Simulation summary

Crystal; Space group; Theory; Remark; Result
CsRbS; P63/mmc; PET-OMAD-S (machine-learned potential); -; "volume of the conventional unit cell 202.2 Å³; number of formula units Z 2"
MgAl2SiP4; Pmn2_1; r2SCAN; -; "conventional cell volume 332.2 Å³; number of formula units Z 2"
Cs3KI4; Cmmm; PET-MAD-S 1.6 (machine-learned potential); -; "conventional cell volume 878.7 Å³; number of atoms in the cell 16"
LuAu2; I4/mmm; OFR2; -; unit cell volume (6 atoms) 116.3 Å³
LiSi2P3; Imm2; SOGGA11-X; -; "unit cell volume 227.2 Å³; number of formula units Z 2; volume per atom 18.94 Å³"
CaBrF; R-3m; r2SCAN+rVV10; -; "unit-cell volume (hexagonal axes) 397.3 Å³; number of formula units Z 6"
AuCoO2; R-3m; optB88-vdW; -; cell volume (hexagonal axes, Z = 3) 136.3 Å³
GaIn3N4; P-43m; r2SCAN; -; "unit cell volume 115.6 Å³; number of formula units Z 1"
NiAl; C2/m; MEAM (force field); doubtful: it relaxed to a cell whose proportions differ from the given one's by over 8%; "unit cell volume (Z = 4) 99.16 Å³; volume per atom 12.39 Å³"
Ru2O5; C2/m; TM; -; "unit-cell volume 177.5 Å³; number of atoms in the cell 14"
Li12AuZr4Nb3Te8O48; P1; r2SCANh; -; cell volume (76 atoms) 826.9 Å³
Au2In2Sn; P3m1; r2SCAN; -; cell volume (Z = 1) 122.1 Å³
HgN2; C2/m; PBEsol+U; -; "conventional cell volume 150.3 Å³; number of formula units Z 2; volume per atom 25.05 Å³"
Pd3Fe; P6_3/mmc; r2SCAN; -; "conventional cell volume (8 atoms) 115.4 Å³; volume per atom 14.42 Å³"
Gd2O2Se; I4/mmm; MACE-MPA-0+D3(BJ) (machine-learned potential); -; conventional cell volume (Z = 2) 178.0 Å³
ZnInGa2; P4/mmm; r2SCAN; -; "unit cell volume 76.68 Å³; number of formula units Z 1"
BaTaNbO6; Pmc2_1; PBEsol; -; "volume of the conventional unit cell 246.1 Å³; number of formula units Z 2"
Sr2GaO3Cl; P4/nmm; r2SCAN; -; "unit-cell volume 219.1 Å³; number of atoms in the cell 14"
RbH2S3; P1; r2SCAN+rVV10; -; "cell volume 282.0 Å³; number of atoms in the cell 12"
orthorhombic MnAl6; -; PET-OMAD-S (machine-learned potential); -; "cell volume (Z = 4) 419.7 Å³; volume per atom 14.99 Å³"
Ta3Al5; Pmmm; PBEsol; -; unit-cell volume (Z = 1) 128.0 Å³
Sr2SiAl7; P-4m2; SevenNet-0 (machine-learned potential); -; unit cell volume (10 atoms) 219.9 Å³
Tb2Ni12Si7; P-6; PBE; -; "cell volume V 270.1 Å³; number of formula units Z 1"
VSbO5; C2/c; r2SCAN+U+rVV10; -; cell volume (28 atoms) 395.1 Å³